Simulation summary

Calculations on BaPdAl (P4/nmm, #129) with r²SCAN+rVV10 yield a reflectance (λ = 450 nm) of 52 %, a reflectance (λ = 550 nm) of 63 %, a reflectance (λ = 633 nm) of 68 % and a reflectance (λ = 650 nm) of 68 %.
With DFT-r2SCAN, we obtain for YbRu3B2 (P6/mmm, #191) a reflectance (λ = 450 nm) of 43 %, a reflectance (λ = 550 nm) of 48 %, a reflectance (λ = 633 nm) of 62 % and a reflectance (λ = 650 nm) of 63 %.
With DFT-r2SCAN, we obtain for CaCu4Ga (P-6m2, #187) a reflectance (λ = 450 nm) of 53 %, a reflectance (λ = 550 nm) of 62 %, a reflectance (λ = 633 nm) of 73 % and a reflectance (λ = 650 nm) of 76 %.
Calculations on Ho3Cu4Sn4 (Immm, #71) with DFT-r2SCAN yield a reflectance (λ = 450 nm) of 49 %, a reflectance (λ = 550 nm) of 48 %, a reflectance (λ = 633 nm) of 48 % and a reflectance (λ = 650 nm) of 49 %.
With DFT-r2SCAN, we obtain for Y3Mg2Au3Zn (Amm2, #38) a reflectance (λ = 450 nm) of 58 %, a reflectance (λ = 550 nm) of 63 %, a reflectance (λ = 633 nm) of 59 % and a reflectance (λ = 650 nm) of 58 %.
Calculations on ordered Mg0.5Zn0.5Pd7 (P4/mmm, #123) with DFT-r2SCAN yield a reflectance (λ = 450 nm) of 63 %, a reflectance (λ = 550 nm) of 67 %, a reflectance (λ = 633 nm) of 70 % and a reflectance (λ = 650 nm) of 70 %.
Calculations on Mg2TiRh3 (Cmmm, #65) with DFT-r2SCAN yield a reflectance (λ = 450 nm) of 50 %, a reflectance (λ = 550 nm) of 48 %, a reflectance (λ = 633 nm) of 50 % and a reflectance (λ = 650 nm) of 51 %.
With DFT-r2SCAN, we obtain for Zr3RuIr2 (Cmmm, #65) a reflectance (λ = 450 nm) of 48 %, a reflectance (λ = 550 nm) of 51 %, a reflectance (λ = 633 nm) of 54 % and a reflectance (λ = 650 nm) of 54 %.